Computed values

Compound	Space group	Functional	Net moment per formula unit [μB]
Mg₂NiO₃	P3̄m1, #164	PBEsol+SOC	2.00
AgSn₃Sr	I4mm, #107	r2SCAN	0.00
larnite (C2S)	-	HSE06	0.00
BGaMnO₅	P2₁/c, #14	r²SCAN+U	0.00
B₆LaNi₁₂	Cmc2₁, #36	vdW-DF2	0.00
CoNiPt₂	Pmmm, #47	r2SCAN	3.75
BaLaPuO6	P-31c	r²SCAN+U	1.00
Rh₅S₈Tl	C2/m, #12	r2SCAN	0.00